DFT results

| Compound | Symmetry | System | Functional | Result |
|---|---|---|---|---|
| ZrTi$_2$InC | P4/mmm | - | r2SCAN | ΔE$_{hull}$ 27 meV atom⁻¹; atomisation energy per atom 5.65 eV atom⁻¹; density of states at the Fermi level 0.45 per eV per atom; unrenormalised electronic heat capacity coefficient 5.25 mJ/(mol K²); density 6.29 g/cc |
| Ta$_2$Cr$_2$AlC$_3$ | P6$_3$/mmc | -0.5% biaxial strain in the (0001) plane | PBEsol+DMFT | electronic heat capacity coefficient 19.056 mJ/(mol K²) |
| SrPdZn$_2$Ga | Imm2 | - | r2SCAN | ΔE$_{hull}$ 57 meV atom⁻¹; atomisation energy per atom 2.81 eV atom⁻¹; density of states at the Fermi level 0.37 per eV per atom; unrenormalised electronic heat capacity coefficient 4.35 mJ/(mol K²); density 6.54 g/cc |
| Co$_2$Pt | - | (001) slab, about 11 Å thick | PBEsol+DMFT | electronic heat capacity coefficient 69.03 mJ/(mol K²) |
| La$_2$TlGe$_2$ | P4/mbm | - | r2SCAN | ΔE$_{hull}$ 0.0 meV atom⁻¹; atomisation energy per atom 4.36 eV atom⁻¹; density of states at the Fermi level 0.41 per eV per atom; unrenormalised electronic heat capacity coefficient 4.90 mJ/(mol K²); density 7.67 g/cc; heat of formation with spin-orbit effects included -0.829 eV atom⁻¹ |
| Cr$_2$TaNbC$_4$ | Imma | Imma order with 46% unlike pairs | PBEsol+DMFT | electronic heat capacity coefficient 47.000 mJ/(mol K²) |
| ZrAlBa2S5 | No. 36 | - | r2SCAN+rVV10 | ΔE$_{hull}$ 73 meV atom⁻¹; atomisation energy per atom 5.26 eV atom⁻¹; density of states at the Fermi level 0.25 per eV per atom; unrenormalised electronic heat capacity coefficient 5.31 mJ/(mol K²); density 4.12 g/cc |
| ZrTaNb$_6$ | Amm2 | +3.6% shear strain between [001] and [010] | PBEsol+DMFT | electronic heat capacity coefficient 32.152 mJ/(mol K²) |
| Fe6RhSi | P4/mmm | - | r2SCAN | ΔE$_{hull}$ 106 meV atom⁻¹; atomisation energy per atom 4.89 eV atom⁻¹; density of states at the Fermi level 0.70 per eV per atom; unrenormalised electronic heat capacity coefficient 13.12 mJ/(mol K²); density 8.01 g/cc |
| V$_5$Te$_4$ | I4/m | - | PBEsol+DMFT | electronic heat capacity coefficient 32.112 mJ/(mol K²) |
| NbTi$_2$Sn$_2$S$_{10}$ | C2/m | - | PBEsol+DMFT | electronic heat capacity coefficient 6.75 mJ/(mol K²) |
| La$_2$Rh$_4$InGe$_3$ | P$\bar{4}$m2 | - | r2SCAN | ΔE$_{hull}$ 34 meV atom⁻¹; atomisation energy per atom 5.24 eV atom⁻¹; density of states at the Fermi level 0.66 per eV per atom; unrenormalised electronic heat capacity coefficient 15.6 mJ/(mol K²); density 8.80 g/cc |